Simulation summary

Q: What does r2SCAN+rVV10 give for C$_5$H$_8$O$_5$ in C2, no. 5?
A: The energy above hull is 172 meV/atom, the cohesive energy is 4.63 eV/atom and the density is 1.58 g/cm³.

Q: What does DFT-r2SCAN give for K2AgPu3O12 in C2/m?
A: The energy above hull is 62 meV/atom, the cohesive energy is 4.86 eV/atom, the density is 6.31 g/cm³ and the formation energy with spin-orbit coupling is -2.256 eV/atom.

Q: What does DFT-r2SCAN give for Sc4OsCl4 in C2/c?
A: The energy above hull is 0.0 meV/atom, the cohesive energy is 4.97 eV/atom, the density is 4.30 g/cm³ and the formation energy with spin-orbit coupling is -1.702 eV/atom.

Task: estimate the r2SCAN+rVV10 result for RbCoTiTe$_3$ in P2$_1$/m, no. 11.
Answer: energy above hull 34 meV/atom, cohesive energy 3.79 eV/atom, density 5.44 g/cm³ and formation energy with spin-orbit coupling -0.740 eV/atom

Q: What does r2SCAN+rVV10 give for Fr$_5$NaBr$_6$ in C2/m, no. 12?
A: The energy above hull is 84 meV/atom, the density is 4.96 g/cm³ and the formation energy with spin-orbit coupling is -1.877 eV/atom.

Q: What does DFT-r2SCAN give for B2 CsF?
A: The energy above hull is 72 meV/atom, the cohesive energy is 3.56 eV/atom and the density is 5.25 g/cm³.
In experiments on CsF (Fm-3m), the cohesive energy is 688 kJ/mol (atomization energy of the solid) and the density is 4.64 g/cm³ (single crystal).

Q: What does r2SCAN+U give for Ni$_2$ScTaO$_6$ in R3, no. 146?
A: The energy above hull is 39 meV/atom, the density is 6.72 g/cm³ and the formation energy with spin-orbit coupling is -2.601 eV/atom.

Q: What does DFT-r2SCAN give for AgSbSe$_2$F$_6$ in C2/c, no. 15?
A: The energy above hull is 0.0 meV/atom, the cohesive energy is 3.37 eV/atom, the density is 4.57 g/cm³ and the formation energy with spin-orbit coupling is -1.791 eV/atom.